First-principles data

compound  space group  theory  result
GaMnCrV  F-43m  r2SCAN  occupation n_4s per Ga atom 1.2; occupied Ga 4s band center relative to the Fermi level -7.82 eV; occupation n_4p per Ga atom 2.7; occupied Ga 4p band center relative to the Fermi level -3.65 eV
Sr3Te2S  P-3m1  r²SCAN+rVV10  occupation n_5s per Te atom 1.8; occupied Te 5s band center relative to the valence band maximum -9.75 eV; occupation n_5p per Te atom 5.4; occupied Te 5p band center relative to the valence band maximum -1.31 eV; occupation n_3p per S atom 5.4; occupied S 3p band center relative to the valence band maximum -2.04 eV
AgSc8  I4/mmm  r2SCAN  occupation n_3d per Sc atom 1.9; occupied Sc 3d band center relative to the Fermi level -0.92 eV; occupation n_4d per Ag atom 9.7; occupied Ag 4d band center relative to the Fermi level -5.09 eV
Au2Ag2ZrMg2Sc  P-4m2  r2SCAN  occupation n_5d per Au atom 9.6; occupied Au 5d band center relative to the Fermi level -5.09 eV